With r2SCAN+rVV10, we obtain for AgRbTe (space group P63/mmc, hexagonal) a root-mean-square displacement of Rb along one axis at 298 K of 0.144 Å, a root-mean-square displacement of Ag along one axis at 298 K of 0.141 Å and a root-mean-square displacement of Te along one axis at 298 K of 0.129 Å.
Calculations on a (100) film of Ag8Ge (about 9 Å thick, with Zn for the outermost Ag) with HSE yield a calculated energy band gap of 0.00 eV.
Calculations on the orthorhombic RuGa2(010)/β-Lu2Si2O7(010) interface with r2SCAN+rVV10 with HSE06 band edges yield a barrier height for holes going from RuGa2 to Lu2Si2O7 of 4.23 eV and a barrier height for electrons going from Lu2Si2O7 to RuGa2 of -1.91 eV.
Calculations on AgCaMgSr (space group P-1, triclinic) (2/2 SL) with r2SCAN+D3(BJ) yield an electronic density of states near the Fermi level (within about 0.4 eV) of 0.715 states/eV per atom.
With r2SCAN+U, we obtain for RbFeCl3·2H2O (space group Pcca, orthorhombic) an electron mass parallel to the b-axis of 14 m0.
With r²SCAN, we obtain for AgAuCuPt (space group P4mm, tetragonal) a d_NN(Pt–Cu) of 2.60 Å, a d_NN(Cu–Au) of 2.69 Å and a d_NN(Ag–Ag) of 2.83 Å.
With HSE, we obtain for ZrGa2-type Al2Ti (-1% equibiaxial strain in (100)) a lowest q = 0 optical phonon frequency ν_opt (minus sign if imaginary) of 222.9 cm⁻¹.
Calculations on MgNiPd4Ga2 (space group P4/mmm) with r²SCAN yield a V_zz at the Mg nucleus of -0.45 ×10²¹ V/m², an electric field gradient asymmetry η at the magnesium nucleus of 0.00, a magnitude of the Mg quadrupole coupling constant of 2.18 MHz, a highest-frequency Mg NQR line of 0.653 MHz, a V_zz at the Ni nucleus of -3.67 ×10²¹ V/m² and an electric field gradient asymmetry η at the nickel nucleus of 0.00.
With GGA-PBEsol, we obtain for WRu5Al4 (space group P4/mmm) a lowest q = 0 optical phonon frequency ν_opt (minus sign if imaginary) of 73.62 cm⁻¹.
Calculations on GdPbSc (space group I4/mmm, tetragonal) with GGA-PBEsol yield a net magnetic moment μ of 2.58 μB per atom.
Calculations on O vacancy in Ca7NbSi4O17F (space group Pc) (site 2a at 0.64 0.27 0.18) with DD-RSH-CAM (remark: further charges may be stable) yield a (2+/+) level relative to the valence band maximum of 4.57 eV, a (2+/+) level's depth below the conduction band minimum of 3.30 eV and a (+/0) level relative to the valence band maximum of 5.75 eV.
Calculations on IrSi2Y (space group Cmcm, orthorhombic) with r²SCAN yield a mean Bader charge on yttrium atoms of 1.76 e, a mean Bader charge on iridium atoms of -2.58 e and a mean Bader charge on silicon atoms of 0.41 e.
Calculations on O8Pb2SiSn (space group Immm, orthorhombic) with r²SCAN yield a crystallographic density D_x of 7.986 g/cm3, a mean nearest-neighbour distance of 1.918 Å, an a-axis lattice constant of 6.304 Å, a b-axis lattice constant of 6.734 Å, a cell parameter along the c axis of 6.752 Å and an avg. NN distance at the Pb site (6 neighbors) of 2.155 Å.
Calculations on the Ca vacancy in AsBaCaMgP (space group Cmc21, orthorhombic) (under the most favorable growth conditions for the defect) with r2SCAN+rVV10 with HSE06 band edges yield a defect formation energy ΔH_D,q (q = 0, E_F = E_V) of 2.87 eV, a defect formation energy ΔH_D,q (q = -1, E_F = E_V) of 2.90 eV and a defect formation energy ΔH_D,q (q = -2, E_F = E_V) of 2.99 eV.
With r2SCAN+rVV10, we obtain for DyK3Pm2S6 (space group C2/m, monoclinic) an electron mass parallel to the b-axis of 0.50 m0, an electron effective mass along the a axis of 0.50 m0 and an effective electron mass along c* of 0.72 m0.
With r2SCAN+U, we obtain for NpO5RbTi (space group C2/c, monoclinic) a calculated energy band gap of 1.40 eV.